Calculated properties

Compound  Symmetry  Theory  Average of the 8 shortest interatomic distances from the Nb site [angstrom]
Sc<sub>5</sub>NbRu<sub>8</sub>In<sub>2</sub>  P2/m  DFT (r2SCAN)  2.697